amorphous SiO$_{2}$-ZnO (molar ratio 63:37)
functional: r2SCAN+rVV10
remark: a learned potential made the glass
vibrational entropy at 300 K: 2.07 k_B per atom
zero-point energy: 91.3 meV/atom

LuRh (Pm-3m)
functional: DFT (r2SCAN)
energy above hull: 0.0 meV/atom
cohesive energy: 5.90 eV/atom
states at Fermi level: 0.32 per eV per atom
unenhanced Sommerfeld coefficient: 1.52 mJ/(mol K²)
density: 12.46 g/cm³

HgNi (Pm-3m, No. 221), -2.25% biaxial strain in the (001) plane
functional: PBEsol+DMFT
electronic heat capacity coefficient γ: 4.322 mJ/(mol K²)

amorphous Al$_{2}$O$_{3}$-SiO$_{2}$-Y$_{2}$O$_{3}$ (molar ratio 41.8:50.7:7.5)
functional: r2SCAN+rVV10
remark: a learned potential made the glass
vibrational entropy at 300 K: 1.71 k_B per atom
zero-point energy: 93.4 meV/atom

K2Ni(CO3)2·4H2O (P21/c)
functional: r2SCAN+U+rVV10
vibrational entropy (50 K): 30 J/(mol K)
vibrational entropy (100 K): 99 J/(mol K)
vibrational entropy (200 K): 230 J/(mol K)
vibrational entropy (298 K): 338 J/(mol K)
vibrational entropy (600 K): 584 J/(mol K)
vibrational entropy (1000 K): 812 J/(mol K)

zinc-blende magnesium telluride (MgTe)
functional: DFT (r2SCAN)
mean linear thermal expansion coefficient at 300 K: 5.600 10⁻⁶/K
mean Grüneisen parameter at 300 K: 0.550
heat capacity at constant pressure at 300 K: 47.02 J/(mol K)
entropy at 298.15 K: 75.48 J/(mol K)
experiment: MgTe (hexagonal, P63mc): standard entropy = 74.5 J/(mol K) (298 K)

colquiriite-type LiCaGaF$_{6}$
functional: DFT (r2SCAN)
isochoric heat capacity (50 K): 27.9 J/(mol K)
isochoric heat capacity (100 K): 81.0 J/(mol K)
isochoric heat capacity (200 K): 154.8 J/(mol K)
isochoric heat capacity (298 K): 186.3 J/(mol K)
isochoric heat capacity (600 K): 213.3 J/(mol K)
isochoric heat capacity (1000 K): 220.5 J/(mol K)

Co$_{21}$Ga$_{2}$B$_{6}$ (Fm-3m, No. 225), at 8 GPa
functional: PBEsol+DMFT
electronic heat capacity coefficient γ: 199.98 mJ/(mol K²)

MgRuPtAl (F-43m)
functional: DFT (r2SCAN)
energy above hull: 75 meV/atom
cohesive energy: 5.07 eV/atom
states at Fermi level: 0.29 per eV per atom
unenhanced Sommerfeld coefficient: 2.76 mJ/(mol K²)
density: 10.23 g/cm³
formation energy with spin-orbit coupling: -0.734 eV/atom

molybdenum (Mo)
functional: PBEsol+DMFT at 600 K with a fixed double counting, paramagnetic
paramagnet's gap by DMFT: 0.0 eV
mass enhancement by DMFT: 1.10
electronic heat capacity coefficient γ by DMFT, per formula unit: 1.5 mJ/(mol K²)
instantaneous local moment by DMFT: 1.746 μB
lasting local moment by DMFT: 0.05 μB
experiment: band gap = 0 eV (a metal, no gap), Sommerfeld coefficient = 1.75 mJ/(mol K²) (enriched isotope Mo-96, ac calorimetry)

amorphous B$_{2}$O$_{3}$-CaO (molar ratio 37.9:62.1)
functional: r2SCAN+rVV10
remark: a learned potential made the glass
vibrational entropy at 300 K: 1.94 k_B per atom
zero-point energy: 101 meV/atom

ZnRhTeO$_{6}$ (P-31c, No. 163)
functional: DFT (r2SCAN)
energy above hull: 60 meV/atom
cohesive energy: 4.01 eV/atom
states at Fermi level: 0.38 per eV per atom
unenhanced Sommerfeld coefficient: 8.10 mJ/(mol K²)
density: 6.51 g/cm³
formation energy with spin-orbit coupling: -1.089 eV/atom

Hg$_{3}$CdSe$_{4}$ (Pmn2$_{1}$, No. 31)
functional: r2SCAN+rVV10
isochoric heat capacity (50 K): 103.2 J/(mol K)
isochoric heat capacity (100 K): 157.6 J/(mol K)
isochoric heat capacity (200 K): 187.2 J/(mol K)
isochoric heat capacity (298 K): 193.6 J/(mol K)
isochoric heat capacity (600 K): 198.4 J/(mol K)
isochoric heat capacity (1000 K): 199.2 J/(mol K)

TiCu$_{3}$Zn$_{4}$ (P4/mmm, No. 123)
functional: DFT (r2SCAN)
energy above hull: 57 meV/atom
cohesive energy: 2.89 eV/atom
states at Fermi level: 0.35 per eV per atom
unenhanced Sommerfeld coefficient: 6.56 mJ/(mol K²)
density: 7.83 g/cm³

Ag$_{2}$Mn$_{2}$InS$_{6}$ (C2/m, No. 12)
functional: DFT (r2SCAN)
energy above hull: 54 meV/atom
cohesive energy: 3.54 eV/atom
states at Fermi level: 0.29 per eV per atom
unenhanced Sommerfeld coefficient: 7.5 mJ/(mol K²)
density: 4.95 g/cm³

lanthanum(III) selenide (La$_{2}$Se$_{3}$) (P2$_{1}$/m, No. 11)
functional: r2SCAN+rVV10
isochoric heat capacity (50 K): 54.0 J/(mol K)
isochoric heat capacity (100 K): 96.5 J/(mol K)
isochoric heat capacity (200 K): 116.5 J/(mol K)
isochoric heat capacity (298 K): 121.0 J/(mol K)
isochoric heat capacity (600 K): 124.0 J/(mol K)
isochoric heat capacity (1000 K): 124.5 J/(mol K)
experiment: La2Se3 (I-43d): heat capacity = 30.013 cal/(mol K) (298 K)